Br6 K2 Mn1 Pb1 (space group R-3) was studied in r²SCAN+U+rVV10 shifted to the HSE06 gap, where its refractive index at 589 nm (E ⊥ c) equals 2.02 and its real part of the refractive index for E ∥ c at 589 nm equals 1.97.

Br8 Ga2 In1 Tl1 (space group I-4m2) was studied in r²SCAN+rVV10 shifted to the HSE06 gap, where its refractive index at 589 nm (E ⊥ c) equals 2.04 and its real part of the refractive index for E ∥ c at 589 nm equals 2.01.

lithium chromium pyrophosphate (space group C2) was studied in r²SCAN+U shifted to the HSE06 gap, where its refractive index n at 18° from [100] (λ = 589 nm) equals 1.73, its RI at 589 nm (31° from the c axis) equals 1.75 and its index of refraction along b at a wavelength of 589 nm equals 1.76.

Within r²SCAN shifted to the HSE06 gap, ordered Cs1.5K0.5CdPb (space group Pm) is found to have a refractive index n at 3° from [100] (λ = 589 nm) of 3.03, a n (λ = 589 nm, E nearly ⊥ ab) of 3.68 and an index of refraction along b at a wavelength of 589 nm of 3.98.

Within r²SCAN shifted to the HSE06 gap, Cu2 Gd1 O4 (space group C2/c) is found to have a RI at 589 nm (56° from the c axis) of 3.19, a refractive index n at 12° from [100] (λ = 589 nm) of 3.72 and an index of refraction along b at a wavelength of 589 nm of 4.25.

Bi2 Pu1 S6 Tl3 (space group C2/m) was studied in r²SCAN+rVV10 shifted to the HSE06 gap, where its RI at 589 nm (35° from the c axis) equals 3.35, its refractive index n at 18° from [100] (λ = 589 nm) equals 3.35 and its index of refraction along b at a wavelength of 589 nm equals 3.36.

Within r²SCAN shifted to the HSE06 gap, tristrontium tungstate (space group P2_1/c) is found to have a RI at 589 nm (12° from the c axis) of 2.02, a refractive index n at 23° from [100] (λ = 589 nm) of 2.04 and an index of refraction along b at a wavelength of 589 nm of 2.04.

Within r²SCAN+rVV10 shifted to the HSE06 gap, Na3Sc2SbTe6 (space group C2/m) is found to have a RI (λ = 589 nm, ⊥ ab plane) of 3.18, an index of refraction along b at a wavelength of 589 nm of 4.29 and an index of refraction for a-polarized light (589 nm) of 4.32.

Within r²SCAN+rVV10 shifted to the HSE06 gap, Cs2 Ge1 Li2 S4 (space group P-1) is found to have a refractive index for 589 nm light polarised at an angle of 15° to the b-axis of 2.02, a refractive index n at 13° from [100] (λ = 589 nm) of 2.05 and a RI at 589 nm (14° from the c axis) of 2.06.

Within r²SCAN shifted to the HSE06 gap, Ca2 P2 Zn1 (space group P6_3/mmc) is found to have a refractive index at 589 nm (E ⊥ c) of 3.26 and a real part of the refractive index for E ∥ c at 589 nm of 4.64.

Ba1 O11 Ta2 V2 (space group R-3m) was studied in r²SCAN shifted to the HSE06 gap, where its refractive index at 589 nm (E ⊥ c) equals 2.06 and its real part of the refractive index for E ∥ c at 589 nm equals 2.07.

C16H10AuN6NaS6 (space group P21/c) was studied in r²SCAN+rVV10 shifted to the HSE06 gap, where its RI at 589 nm (25° from the c axis) equals 1.74, its index of refraction along b at a wavelength of 589 nm equals 2.22 and its refractive index n at 10° from [100] (λ = 589 nm) equals 3.74.

ordered CuIn0.5Ga0.5O2 (space group P-3m1) was studied in r²SCAN shifted to the HSE06 gap, where its refractive index at 589 nm (E ⊥ c) equals 2.25 and its real part of the refractive index for E ∥ c at 589 nm equals 2.03.

In1 S6 Y3 (space group Pnnm) was studied in r²SCAN shifted to the HSE06 gap, where its index of refraction for a-polarized light (589 nm) equals 2.82, its index of refraction along b at a wavelength of 589 nm equals 2.95 and its real part of the refractive index for E ∥ c at 589 nm equals 2.84.

Within r²SCAN+U+rVV10 shifted to the HSE06 gap, Br5 Cs2 Mn1 (space group P4/mmm) is found to have a refractive index at 589 nm (E ⊥ c) of 2.23 and a real part of the refractive index for E ∥ c at 589 nm of 1.79.

ordered W0.25Mo0.75TeSe (space group P3m1) was studied in r²SCAN shifted to the HSE06 gap+SOC, where its refractive index at 589 nm (E ⊥ c) equals 4.81 and its real part of the refractive index for E ∥ c at 589 nm equals 3.73.